orthorhombic NaTiF4 (Pbcn, no. 60), 300 K by r²SCAN+U -> frequency ω at which the normalized cumulative κL of 100 nm grains reaches 50% 70 cm-1, frequency ω at which the normalized cumulative κL of 100 nm grains reaches 90% 368 cm-1
orthorhombic YAuSnS3 (Pnma, no. 62), 600 K by r2SCAN -> frequency ω at which the normalized cumulative κL of 100 nm grains reaches 50% 32 cm-1, frequency ω at which the normalized cumulative κL of 100 nm grains reaches 90% 141 cm-1